Within HSE, TiMo2V in F-43m is found to have an average DOS within approximately ±0.2 eV of the Fermi level of 1.049 states/eV per atom and a Fermi velocity averaged over the Fermi surface of 5.338 10⁵ m/s.
Within GAM, D022 WNi3 is found to have an average DOS within approximately ±0.2 eV of the Fermi level of 0.729 states/eV per atom, a Fermi velocity averaged over the Fermi surface of 2.814 10⁵ m/s, a VRH shear modulus G of 111.8 GPa, a VRH Young's modulus of 288.6 GPa, a second-order elastic constant C11 of 302.6 GPa and a second-order elastic constant C12 of 221.2 GPa.
Ti4AlC2S in P-6m2 was studied in DFT-LDA, where its average DOS within approximately ±0.2 eV of the Fermi level equals 0.292 states/eV per atom.
Within r²SCAN, Ge2SSe2Te in P3m1 (on the lattice of Pt2SSe2Te) is found to have an average DOS within approximately ±0.2 eV of the Fermi level of 0.380 states/eV per atom.
Cu2In in Cmcm was studied in r²SCAN, where its average DOS within approximately ±0.2 eV of the Fermi level equals 0.272 states/eV per atom.
CsCl-type RhIn in Pm-3m (+1.5% uniaxial strain along [111], other dimensions held) was studied in PBEsol+SOC, where its average DOS within approximately ±0.2 eV of the Fermi level equals 0.636 states/eV per atom and its Fermi velocity averaged over the Fermi surface equals 3.720 10⁵ m/s.
Within DFT-LDA, Cr4AuGeC2 in P-6m2 is found to have an average DOS within approximately ±0.2 eV of the Fermi level of 0.934 states/eV per atom.
Within HSE12s, MoCu in Pmma is found to have an average DOS within approximately ±0.2 eV of the Fermi level of 0.531 states/eV per atom and a Fermi velocity averaged over the Fermi surface of 5.070 10⁵ m/s.
HfTiB4 in P6/mmm was studied in HSE, where its average DOS within approximately ±0.2 eV of the Fermi level equals 0.101 states/eV per atom.
Within BEEF-vdW, EuNiSi3 in I4mm (on the lattice of EuNiGe3) is found to have an average DOS within approximately ±0.2 eV of the Fermi level of 0.560 states/eV per atom, a spin polarization around the Fermi energy of 40.68 % and a largest local spin magnetic moment μ_spin of 6.504 Bohr magnetons.
Within WC, PrMo2Si2C in P4/mmm (-2.25% biaxial strain in the (001) plane) is found to have an average DOS within approximately ±0.2 eV of the Fermi level of 0.547 states/eV per atom.
Within SCAN, Sc3Pt2 in P-3m1 is found to have an average DOS within approximately ±0.2 eV of the Fermi level of 0.496 states/eV per atom.
When unstrained Pd (Fm-3m) is measured, the plasma energy is 5.5 eV. Within GGA-PBEsol, Pd (+1.6% biaxial strain in the (110) plane, other dimensions held) is found to have an average DOS within approximately ±0.2 eV of the Fermi level of 2.303 states/eV per atom, a Fermi velocity averaged over the Fermi surface of 2.872 10⁵ m/s, a directionally averaged bare plasma frequency of 7.241 eV, a ρ × λ (directional average) of 4.184 10⁻¹⁶ Ω m², a strain energy of 10.18 meV per atom and a mean in-plane normal stress in the tension-positive convention of 6.517 GPa.
Within r2SCAN+rVV10, Fe3Pt3Sb2As in P-6 (on the lattice of Fe3Ni3Sb2As) is found to have an average DOS within approximately ±0.2 eV of the Fermi level of 0.464 states/eV per atom, a spin polarization around the Fermi energy of -21.15 % and a largest local spin magnetic moment μ_spin of 2.711 Bohr magnetons.
Within MS-B86bl, MnIrCoAl in P4/nmm is found to have an average DOS within approximately ±0.2 eV of the Fermi level of 0.626 states/eV per atom, a spin polarization around the Fermi energy of 72.85 % and a largest local spin magnetic moment μ_spin of 3.164 Bohr magnetons.
Within mBEEF, L12 PdCu3 (+1% uniaxial strain along [001]) is found to have an average DOS within approximately ±0.2 eV of the Fermi level of 0.373 states/eV per atom and a Fermi velocity averaged over the Fermi surface of 7.126 10⁵ m/s.
3R-NbS2 (+0.5% biaxial strain in the (0001) plane) was studied in r2SCAN+D3(BJ), where its average DOS within approximately ±0.2 eV of the Fermi level equals 0.947 states/eV per atom, its Fermi velocity averaged over the Fermi surface equals 2.130 10⁵ m/s, its strain energy equals 0.824 meV per atom and its mean in-plane normal stress in the tension-positive convention equals 1.259 GPa.
Within GGA-PBEsol, Te in Pm-3m (at 1.5 GPa) is found to have an average DOS within approximately ±0.2 eV of the Fermi level of 0.538 states/eV per atom, a Fermi velocity averaged over the Fermi surface of 16.25 10⁵ m/s, a directionally averaged bare plasma frequency of 11.14 eV and a ρ × λ (directional average) of 6.451 10⁻¹⁶ Ω m².
Within WC, SrZn in Pnma is found to have an average DOS within approximately ±0.2 eV of the Fermi level of 0.866 states/eV per atom.
IrSn2 in Fm-3m was studied in PBEsol+SOC, where its average DOS within approximately ±0.2 eV of the Fermi level equals 0.450 states/eV per atom and its Fermi velocity averaged over the Fermi surface equals 6.477 10⁵ m/s.
Within r2SCAN+rVV10, CoPtSe4 in P2/m (-1.5% uniaxial strain along [010]) is found to have an average DOS within approximately ±0.2 eV of the Fermi level of 0.305 states/eV per atom, a strain energy of 1.919 meV per atom and a σ_uniaxial (tensile > 0) of -2.062 GPa.
LuAuSi in P-6m2 (+0.75% uniaxial strain along [0001]) was studied in HSE, where its average DOS within approximately ±0.2 eV of the Fermi level equals 0.176 states/eV per atom.
Within SCAN+rVV10, HfZrAu2 in Pmmm is found to have an average DOS within approximately ±0.2 eV of the Fermi level of 0.891 states/eV per atom and a Fermi velocity averaged over the Fermi surface of 5.171 10⁵ m/s.
Within vdW-DF3-opt1, T′-phase La2CuO4 (-2% biaxial strain in the (001) plane) is found to have an average DOS within approximately ±0.2 eV of the Fermi level of 0.104 states/eV per atom, a strain energy of 12.60 meV per atom and a mean in-plane normal stress in the tension-positive convention of -6.992 GPa.
TiNb2CN2 in I4/mmm was studied in rev-vdW-DF2, where its average DOS within approximately ±0.2 eV of the Fermi level equals 0.357 states/eV per atom.
Within r²SCAN, CoPtNi2Si4 in Pm (-2% uniaxial strain along [100]) is found to have an average DOS within approximately ±0.2 eV of the Fermi level of 0.259 states/eV per atom and a σ_uniaxial (tensile > 0) of -5.240 GPa.
MgTaAu6 in P4/mmm (-2.4% biaxial strain in the (100) plane) was studied in GGA-PBEsol, where its average DOS within approximately ±0.2 eV of the Fermi level equals 0.664 states/eV per atom, its strain energy equals 3.486 meV per atom and its mean in-plane normal stress in the tension-positive convention equals -1.680 GPa.
Within r²SCAN, ZrCu2 in Cmcm is found to have an average DOS within approximately ±0.2 eV of the Fermi level of 0.896 states/eV per atom.
Ta2VFe3 in R-3m (spins parallel) was studied in PBEsol+SOC, where its average DOS within approximately ±0.2 eV of the Fermi level equals 1.299 states/eV per atom, its largest local spin magnetic moment μ_spin equals 0.750 Bohr magnetons and its maximum absolute site-resolved orbital moment m_orb equals 0.068 Bohr magnetons.
Within HSE, the (001) surface plane of Pd8InGa2 in Immm (18.2 Å film) is found to have an average DOS within approximately ±0.2 eV of the Fermi level of 0.274 states/eV per atom.
BSi2Bi in I-42d was studied in r²SCAN, where its average DOS within approximately ±0.2 eV of the Fermi level equals 0.121 states/eV per atom.
Within r²SCAN, Ti5Mn3 in P4/mmm is found to have an average DOS within approximately ±0.2 eV of the Fermi level of 1.138 states/eV per atom.